Computed values

crystal & symmetry & functional & result \\
\hline
Al1 In3 Sb4 & Fmm2, no. 42 & DFT (r2SCAN) & volume of the conventional unit cell 1077 Å³; number of formula units Z 4; volume per atom 33.65 Å³ \\
Al1 In1 Sb2 & P3m1, no. 156 & DFT (PBE) & volume of the conventional unit cell 132.8 Å³; number of formula units Z 1 \\
Ba3 O9 Sc2 W1 & P-3m1, no. 164 & r²SCANh & volume of the conventional unit cell 208.8 Å³; number of atoms in the cell 15; volume per atom 13.92 Å³ \\
Co1 Fe1 Ni1 Pt1 & Pmmm, no. 47 & BLYP & volume of the conventional unit cell (4 atoms) 52.22 Å³; volume per atom 13.06 Å³ \\
Ga3 Pt2 Y2 & P-1, no. 2 & DFT (r2SCAN) & volume of the conventional unit cell (7 atoms) 132.6 Å³ \\
Li1 Mn1 Sb1 & R-3m, no. 166 & DFT (r2SCAN) & volume of the conventional unit cell (hexagonal axes) 408.1 Å³; number of formula units Z 6 \\
Cu1 S4 W1 & P2/c, no. 13 & DFT (PBEsol) & volume of the conventional unit cell 200.7 Å³; number of formula units Z 2 \\
Al1 Ga2 N2 Sb1 & Cm, no. 8 & r²SCAN+SOC & volume of the conventional unit cell 181.6 Å³; number of formula units Z 2 \\